DFT-r2SCAN run on tetragonal FeNdSi (P4/nmm) finished: elastic constant C11 = 142 GPa, elastic constant C12 = 38.2 GPa, elastic constant C13 = 61.6 GPa, elastic constant C33 = 102 GPa, elastic constant C44 = 33.4 GPa, elastic constant C66 = 67.5 GPa
DFT-r2SCAN run on Ba8IrPtAu2 (P2/m) finished: average QTAIM atomic volume of Ba = 42.6 Å³, average QTAIM atomic volume of Ir = 49.1 Å³, average QTAIM atomic volume of Pt = 49.3 Å³, average QTAIM atomic volume of Au = 54.0 Å³
r2SCAN+U run on triclinic VNbF6 (P-1) finished: F_vib(50 K) = 51 meV atom⁻¹, F_vib(100 K) = 48 meV atom⁻¹, F_vib(200 K) = 35 meV atom⁻¹, F_vib(298 K) = 13 meV atom⁻¹, F_vib(600 K) = -93 meV atom⁻¹, F_vib(1000 K) = -291 meV atom⁻¹
r2SCAN+U run on Ca8La8Fe8RhSn7O48 (P1) (remark: the magnetic order is undecided) finished: net spin moment = 0.01 μB/atom
DFT-r2SCAN run on tetragonal Ga3CuCa2Ge4 (P-4m2) finished: plasma energy ħω_p = 5.36 eV, Fermi-surface rms average of v_F = 9.56 ×10⁵ m/s, product of resistivity and mean free path = 18.6 ×10⁻¹⁶ Ω m², minimum plasma frequency = 1.70 eV, maximum plasma energy ħω_p = 6.45 eV, figure of merit ρλ along the optimal transport axis = 13.2 ×10⁻¹⁶ Ω m²
DFT-HSE06 run on monoclinic Ag2P7 (C2/m) finished: computed lowest direct bandgap = 1.61 eV, computed band gap with SOC = 1.58 eV
r2SCAN with HSE06 band edges run on orthorhombic Cs3IO5 (Cmcm), S_O, Wyckoff position 8g (0.19, 0.75, 0.25) (remark: further charges may be stable) finished: zero-phonon line for electron capture in charge state +1 = 2.32 eV, Franck–Condon relaxation energy on electron trapping by the +1 charge state = 1.07 eV, average vibrational quantum for electron capture by a centre of charge +1 = 59 meV, classical CC-diagram barrier to nonradiative electron trapping by a defect of charge +1 = 0.37 eV, peak photon energy emitted if electron capture by the +1 charge state is radiative = 1.26 eV, spectral width of the emission at room temperature (e⁻ capture, initial q = +1) = 0.65 eV
DFT-r2SCAN run on tetragonal Ga4Pd3Sr2Ge (P-4m2) finished: CIELAB lightness = 86, a* coordinate in CIELAB color space = -4, b* coordinate in CIELAB colour space = 11, C* (CIELAB color) = 12
DFT-r2SCAN run on beta-niobium hemicarbide, 300 K (remark: metallic, and in good metals electrons carry most of the heat; the lattice part leaves out scattering by electrons, so may be too high) finished: electronic thermal conductivity from the Wiedemann–Franz law at room temperature = 20 W/(m K), κ_L along a = 45 W/(m K), b-direction phonon thermal conductivity k_ph = 45 W/(m K), phonon thermal conductivity parallel to c = 48 W/(m K) [expt.: Nb2C (hcp, P63/mmc): thermal conductivity 17 W/(m K) (296 K)]
DFT-r2SCAN run on rock-salt TaC (Fm-3m), neutral C vacancy, C-rich finished: formation energy of the unrelaxed defect = 0.90 eV, ΔM_tot = 0.0 μ_B
r2SCAN+rVV10 run on tetragonal GdFrS4 (P4/nbm) finished: electron band mass = 0.70 m_e
DFT-r2SCAN run on tetragonal Al4Ga3Sr2Ge (P-4m2) finished: G = 34.4 GPa, E = 86.7 GPa, Poisson's ratio σ = 0.26, mass density = 4.39 g cm⁻³, hydrostatic bulk modulus = 60.0 GPa, universal anisotropy index A^U = 1.1
HSE06 + SOC run on trigonal In4Sc2O9 (P-3c1), p-type conduction finished: Seebeck coefficient at 900 K and a carrier concentration of 1e+18 cm⁻³ = 831 μV K⁻¹, Seebeck coefficient at 900 K and a carrier concentration of 1e+19 cm⁻³ = 632 μV K⁻¹, Seebeck coefficient at 900 K and a carrier concentration of 1e+20 cm⁻³ = 434 μV K⁻¹, Seebeck coefficient at 900 K and a carrier concentration of 1e+21 cm⁻³ = 242 μV K⁻¹
DFT-r2SCAN run on monoclinic In5Ni2Zr2Hf2 (P2/m) finished: C_abs/V of a small sphere in water (400–700 nm) = 13 μm²/μm³, C_abs/V of a small sphere in water (700–1350 nm) = 4.6 μm²/μm³
r2SCAN+rVV10 run on CrMoS4 (P-6m2) finished: mass density = 4.33 g cm⁻³, energy above the lowest-energy combination of other phases = 95 meV atom⁻¹, atomisation energy per atom = 4.52 eV atom⁻¹, total DOS at the Fermi energy = 0.07 per eV per atom
r2SCAN+rVV10 run on Sr2Sn2As2P (C2/m) finished: maximum ρλ over the transport axes = 128 ×10⁻¹⁶ Ω m²